Computed values

* rhombohedral Cs1 Sc1 Se2 (R-3m, rhombohedral): r2SCAN+rVV10 cell volume V (hexagonal axes, 12 atoms) 344.6 Å³
* rhombohedral Bi1 Pt15 Ti4 (R-3m, rhombohedral): DFT-r2SCAN volume of the conventional unit cell (hexagonal axes) 1904 Å³, number of atoms in the cell 120
* rhombohedral Ga1 In1 O2 (R-3m, rhombohedral): SevenNet-l3i5 (machine-learned potential) cell volume V (hexagonal axes) 178.9 Å³, number of formula units Z 3, volume per atom 14.91 Å³
* Au8Ag3 (C2/m): PET-OMat-S (machine-learned potential) conventional cell volume (22 atoms) 393.7 Å³
* monoclinic In2 O7 Ti2 (C2/m, monoclinic): CAM-B3LYP+SOC volume of the unit cell 299.8 Å³, number of formula units Z 2
* tetragonal Ag1 Bi1 Cr2 F8 (I422, tetragonal): DFT-PBEsol cell volume V 333.1 Å³, number of formula units Z 2
* Sc2CrO6 (I-42m): PET-MAD-S 1.6 (machine-learned potential) unit cell volume (18 atoms) 207.9 Å³
* Sc2ZrNiCu2Ga3 (Amm2): DFT-HSE06 unit-cell volume (Z = 2) 288.7 Å³